compound  symmetry  case  method  heat capacity at constant volume (Cv) [MJ/(m³ K)]
NiS2O6F2  P-3, trigonal  T/K = 300  r²SCAN+U+rVV10  2.14
Cr2C3N6  R-3c, rhombohedral  T/K = 600  DFT-r2SCAN  3.02